Computed values

Within anisotropic Eliashberg theory in r²SCAN, Mg₂TiN₂ (P3̄m1) (spin-orbit: if heavy) is found to have an anisotropic Eliashberg Tc (r2SCAN, with any spin-orbit correction) of 0.6 K.

Within r2SCAN, Mg2SbO2(AsO4) (Cmcm) is found to have an E_above_hull of 36 meV atom⁻¹, an atomization energy per atom of 4.67 eV atom⁻¹, a density ρ of 4.37 g/cm^3 and a formation energy with SOC of -2.082 eV atom⁻¹.

Mg₄Te₃S (Pmm2) (at 300 K) was studied in r²SCAN+rVV10, where its a-axis lattice thermal conductivity equals 9.5 W m-1 K-1, its phonon thermal conductivity along b equals 7.2 W m-1 K-1 and its c-axis lattice thermal conductivity equals 7.0 W m-1 K-1.

Within r2SCAN, Ag2SbO4 (P4122) is found to have a conduction-band effective mass parallel to the ab plane of 25 mₑ and an electron effective mass me* along the c direction of 4.7 mₑ.

Na₅NdW₄O₁₆ (I4₁/a) was studied in r2SCAN, where its rigidity modulus equals 21.9 GPa, its E equals 57.9 GPa, its Poisson's ratio (μ) equals 0.32, its density ρ equals 5.45 g/cm^3, its bulk modulus equals 53.5 GPa and its AU equals 0.16. As measured, Na5NdW4O16 (I41/a) has a density of 5.43 g/cm³ (tetragonal, from lattice constants).

Ba₂IrGa₃ (P6₃/mmc) was studied in r2SCAN, where its electric field gradient Vzz at Ba equals 6.83 ×10²¹ V/m², its electric field gradient asymmetry η at the barium nucleus equals 0.00, its Ba NQCC (absolute value) equals 39.0 MHz, its highest ν_NQR(Ba) equals 19.5 MHz, its electric field gradient Vzz at Ga equals -10.2 ×10²¹ V/m² and its electric field gradient asymmetry η at the gallium nucleus equals 0.63.

Ti₄CuZnC₂ (P6̄m2) was studied in r2SCAN, where its logarithmic derivative of the magnetic moment with respect to volume equals 4.01 and its bulk modulus equals 138 GPa.

Within r2SCAN, K₂ZrGe₂O₇ (C2/c) (at 600 K) is found to have an a-axis lattice thermal conductivity of 1.5 W m-1 K-1, a phonon thermal conductivity along b of 1.5 W m-1 K-1 and a c-axis lattice thermal conductivity of 1.4 W m-1 K-1.

Within r2SCAN, Ce₅Ge₃C (Pm) is found to have a minimum Ce–C interatomic distance of 2.48 Å, a first-neighbor distance r(Ce–Ce) of 2.85 Å and a minimum Ce–Ge interatomic distance of 3.00 Å.

AsNS2Cl6 (Immm) (on the lattice of SbNS2Cl6) was studied in evGW0@r²SCAN, where its calculated bandgap energy equals 4.12 eV.

Within r2SCAN, hafnium(IV) nitride (R3̄m) is found to have a strongest IR peak position of 199 cm⁻¹, an IIR of the strongest band of 6703 km/mol, a sum of infrared (IR) band intensities of 13958 km/mol and a largest ωLO among the polar modes of 785 cm⁻¹.

Within r²SCAN+rVV10, amorphous Zr51Bi30Ti19 oxide (remark: a learned potential made the glass) is found to have a minimum thermal conductivity κ_min at 300 K from the Cahill model of 0.84 W m-1 K-1, a Cahill-Pohl minimum thermal conductivity at high temperature of 0.93 W m-1 K-1, a longitudinal sound velocity of 4.68 km s⁻¹ and a transverse speed of sound of 2.42 km s⁻¹.

Within r2SCAN, Ca₂Pd₂Sb (C2/c) is found to have a bare intraband plasma frequency ħω_p of 2.29 eV, a minimum unscreened plasma energy over polarizations of 2.05 eV, a lowest bulk plasmon energy of 11.42 eV, a solar absorptance at zero transmittance of 49 %, a visible light transmittance of a 10 nm film of 33 % and a spectral extent of optical hyperbolicity of 0.00 eV.

Within AMSET without the carriers' screening of phonons (r²SCAN's bands fitted to HSE06's, with spin-orbit coupling), Te₇Se₂ (P2/c) (temperature: 300, bands: hse06, carriers: holes, doping: 19) is found to have an AMSET-calculated hole mobility μh at 300 K of 35 cm²/(V s), an AMSET-calculated p-type mobility at 300 K along the axis with the second-highest mobility of 29 cm²/(V s), a polar optical phonon (POP) fraction of intrinsic hole scattering at 300 K of 66 %, a hole POP scattering rate at 300 K (undoped crystal) of 39.6 per ps, a μh (p = 10¹⁹ cm⁻³, 300 K, AMSET) of 23 cm²/(V s) and a σ (p = 10¹⁹ cm⁻³, 300 K, AMSET) of 37 S/cm.

barium nickelate (P6₃mc) (+1% biaxial strain in the (0001) plane) was studied in HSE06+BSE, where its energy of the lowest optically active exciton equals 2.740 eV.

Within r²SCAN+rVV10, the (102) surface of BiSc2O2 (I4/mmm) is found to have an electron work function of 3.69 eV.